When a random alloy of Ti2.2Mn0.8AlC (Pm-3m) is calculated with r²SCAN, the mean nearest neighbour distances (Ti–C) is 2.08 Å and the mean nearest neighbour distances (Mn–C) is 2.01 Å.

We ran r²SCAN+U on a random alloy of Ni0.75Cu0.25Nb2O6 (Pbcn) and found that its mean nearest neighbour distances (Ni–O) is 2.07 Å and its mean nearest neighbour distances (Cu–O) is 2.07 Å.

When a random mixed crystal of (V$_x$Fe$_{1-x}$)$_2$O$_3$ (x = 0.25) (R$\bar{3}$c, rhombohedral) is calculated with r²SCAN+U, the mean nearest neighbour distances (V–O) is 2.01 Å and the mean nearest neighbour distances (Fe–O) is 2.04 Å.

We ran r²SCAN on a random mixed crystal of SrW$_x$Mo$_{1-x}$O$_4$ (x = 0.65) (I4$_1$/a, tetragonal) and found that its mean nearest neighbour distances (W–O) is 1.79 Å and its mean nearest neighbour distances (Mo–O) is 1.77 Å.

When a random mixed crystal of (Bi$_x$In$_{1-x}$)$_2$Se$_3$ (x = 0.9445) (R$\bar{3}$m, rhombohedral) is calculated with r²SCAN+rVV10, the mean nearest neighbour distances (Bi–Se) is 2.96 Å and the mean nearest neighbour distances (In–Se) is 2.81 Å.

We ran r²SCAN on a random mixed crystal of (Ga$_x$Al$_{1-x}$)$_2$Se$_3$ (x = 0.625) (Cc, monoclinic) and found that its mean nearest neighbour distances (Ga–Se) is 2.43 Å and its mean nearest neighbour distances (Al–Se) is 2.41 Å.

We ran r²SCAN+U on a random mixed crystal of Ca$_x$Sr$_{1-x}$V$_4$O$_9$ (x = 0.5) (P4/n, tetragonal) and found that its mean nearest neighbour distances (Ca–O) is 2.45 Å and its mean nearest neighbour distances (Sr–O) is 2.56 Å.

When a random alloy of Mo3Si0.25Ga0.75 (Pm-3n) is calculated with r²SCAN, the mean nearest neighbour distances (Mo–Si) is 2.74 Å and the mean nearest neighbour distances (Mo–Ga) is 2.76 Å.